Computed values

barium platinum antimonide (Ba3PtSb2) in #62, 121Sb nuclear gamma resonance (NGR) spectrum
functional: r2SCAN+rVV10
mean IS (vs. InSb): 1.12 mm/s

magnesium vanadium oxide (Mg2V3O8) in #12, -3% biaxial strain in the (001) plane
functional: PBEsol
volume per atom: 10 Å³ per atom

silver copper fluoride (AgCuF6) in #148
functional: SevenNet-l3i5 (machine-learned potential)
remark: doubtful: it relaxed to a cell whose proportions differ from the given one's by over 8%
lowest Γ-point phonon frequency excluding acoustic modes (imaginary reported as negative): 36.17 1/cm

NaLiS in P4/nmm, electrons
functional: r2SCAN + spin-orbit coupling
S at carrier concentration 1e+18 cm⁻³ and T = 900 K: -502 uV/K
S at carrier concentration 1e+19 cm⁻³ and T = 900 K: -307 uV/K
S at carrier concentration 1e+20 cm⁻³ and T = 900 K: -135 uV/K

Y2PtZn16 intermetallic in #160
functional: r2SCAN+rVV10
shear modulus: 54 GPa
elastic modulus (E): 139 GPa

GeBi2Po4 in R-3m
functional: r2SCAN+rVV10
average partial charge on germanium by Bader partitioning: 0.27 e
average partial charge on bismuth by Bader partitioning: 0.50 e
average partial charge on polonium by Bader partitioning: -0.32 e

Y2IrAl3 in P63/mmc
functional: r2SCAN
cohesion energy calculated with SO coupling: 5.05 eV atom⁻¹

Sr6TeS4Se in #12, at 1.5 GPa
functional: HSE06
distance from sulfur to the furthest atom in its first coordination sphere: 3.101 Å
volumetric strain: -3.002 %

NbZn2Ga in P4/mmm
functional: optB88-vdW
remark: doubtful: it includes the strain energy of another functional's geometry
formation energy per atom: -0.2 eV atom⁻¹

Pd5Ga2 intermetallic in #62
functional: r2SCAN
single-crystal elastic constant C44: 64.4 GPa
single-crystal elastic constant C55: 45.7 GPa
single-crystal elastic constant C66: 68.7 GPa

barium copper antimonide (Ba2CuSb3) in #69
functional: r2SCAN+rVV10
PDOS(E_F) of barium 5d orbitals per eV per atom of Ba: 0.15
PDOS(E_F) of copper 3d orbitals per eV per atom of Cu: 0.052
PDOS(E_F) of antimony 5s orbitals per eV per atom of Sb: 0.048
PDOS(E_F) of antimony 5p orbitals per eV per atom of Sb: 0.39

P-4m2 Ga2AsP(100) [zincblende (110)] on top of P-4m2 AlInP2(112) [zincblende (110)], fit 3
functional: r2SCAN+rVV10 with dielectric-dependent hybrid r2SCAN band edges
remark: not checked against measurements
valence band step from AlInP2 to Ga2AsP: 0.52 eV
conduction band step from AlInP2 to Ga2AsP: -0.01 eV

CsIF6 in R-3m
functional: PBEsol+D3(BJ)
remark: without LO-TO splitting
top zone-centre optical mode: 546 1/cm

Fd-3m La2Zr2O7(110) on Pnma YF3(010)
functional: r2SCAN+rVV10
work of separation W_sep: 0.815 J m-2
shortest interatomic distance across the interface: 2.18 Å
interface dipole barrier: -1.03 eV

Ca3B7C13 in #25
functional: r2SCAN
K_0: 137 GPa

Ti5Co2Zn4 intermetallic in #55
functional: r2SCAN
formation energy per atom: -0.3 eV atom⁻¹

HfZr2Ga2 intermetallic in #127
functional: r2SCAN-L
formation energy per atom: -0.5 eV atom⁻¹

calcium zinc aluminum selenide (CaZn2Al2Se6) in #1
functional: HSE06
calculated energy gap: 2.8 eV

strontium bismuth oxide (SrBi2O6) in #162, O_i center
functional: r2SCAN with HSE06 band edges
trap level E_t − E_v (3+/2+): 0.72 eV
trap depth E_c − E_t (3+/2+): 2.05 eV
trap level E_t − E_v (2+/+): 0.98 eV
trap depth E_c − E_t (2+/+): 1.79 eV
trap level E_t − E_v (+/0): 1.80 eV
trap depth E_c − E_t (+/0): 0.97 eV

La2Ag3Au2 intermetallic in #12
functional: r2SCAN
mean Bader atomic volume of lanthanum: 22.3 Å^3
mean Bader atomic volume of silver: 22.2 Å^3
mean Bader atomic volume of gold: 26.0 Å^3

Fe6AlSn intermetallic in #123
functional: r2SCAN
plasma energy ħω_p: 5.74 eV
Fermi velocity v_F (rms): 5.78 ×10⁵ m/s
figure of merit ρ_0λ: 10.9 ×10⁻¹⁶ Ω m²
minimum plasma frequency: 5.49 eV
max. plasma freq.: 5.86 eV
product of bulk resistivity and mean free path (ρ_0λ) along the optimal axis: 9.88 ×10⁻¹⁶ Ω m²

iridarsenite (IrAs2)
functional: r2SCAN shifted to the HSE06 gap
calculated offset of the absorption onset above the band gap: 0.35 eV
photon energy hν at the 10 per micron onset of direct absorption: 1.86 eV
optical absorption coefficient for vertical transitions at a wavelength of 589 nm: 24 per μm
ideal solar cell efficiency η (thickness L = 0.5 μm, direct absorption): 22.2 %

LaInO3 in P63cm, at 600 K
functional: r2SCAN
cubic anharmonic force as a percentage of the harmonic force at classical thermal displacements: 25
percentage contribution of four-phonon processes to the scattering of heat-carrying phonons: 12
percentage of lattice thermal conductivity from wave-like tunnelling: 11

palladium chromium sulfide (PdCr2S4) in #227
functional: r2SCAN
sulfur electric field gradient (EFG) asymmetry parameter: 0.00
unsigned quadrupole coupling constant (QCC) of S: 7.19 MHz
highest zero-field quadrupole resonance frequency of the S nuclei: 3.59 MHz